Simulation summary

r2SCAN meta-GGA run on LaNiGeSi (Cmcm) finished: calculated band-gap energy = 0.00 eV
HSE06 hybrid DFT run on Cs4MoF7 (C2/m) finished: calculated band-gap energy = 3.92 eV
HSE06 hybrid DFT run on Rb2MnCl4 (I4/mmm) finished: calculated band-gap energy = 5.40 eV
OFR2 run on PdMg (R-3m) finished: calculated band-gap energy = 0.00 eV
r2SCAN meta-GGA run on CrFe6B2 (Immm) finished: calculated band-gap energy = 0.00 eV
HSE06 hybrid DFT run on ZnInAlTe4 (I-4) finished: calculated band-gap energy = 1.90 eV
HSE06 hybrid DFT run on CuGe2O5 (Pmc21) finished: calculated band-gap energy = 4.19 eV
HSE06+D3(BJ) run on C4H6I2N2Zn (Cmcm), pressure: 1 GPa finished: calculated band-gap energy = 4.94 eV